RbAu(SeO4)2 (C2/m) by DFT-r2SCAN → energy spacing of the two uppermost valence bands 0.41 eV
Ce2CdN2Se2 (P42/nmc) by DFT-r2SCAN → energy spacing of the two uppermost valence bands 0.00 eV
Cs6HF5 (C2/m) by r²SCAN+rVV10 → energy spacing of the two uppermost valence bands 2.40 eV
SrAc2S4 (I-42d) by r²SCAN+rVV10 → energy spacing of the two uppermost valence bands 0.00 eV
TlUO2(HSeO3)(SeO3) (P21/c) by DFT-r2SCAN → energy spacing of the two uppermost valence bands 0.00 eV
C24H23NO5S (P1) by r²SCAN+rVV10 → energy spacing of the two uppermost valence bands 0.76 eV
C10H6Te2 (P-1) by r²SCAN+rVV10 → energy spacing of the two uppermost valence bands 0.02 eV
Pt3TeS8 (R-3m) by r²SCAN+rVV10 → energy spacing of the two uppermost valence bands 1.19 eV
Cs2CdPH (P21/m) by r²SCAN+rVV10 → energy spacing of the two uppermost valence bands 0.00 eV
Ag3SbBr2F6 (C2/m) by DFT-r2SCAN → energy spacing of the two uppermost valence bands 0.15 eV
TaSb3O8 (P1) by DFT-r2SCAN → energy spacing of the two uppermost valence bands 0.04 eV
YHfF7 (P21) by DFT-r2SCAN → energy spacing of the two uppermost valence bands 0.00 eV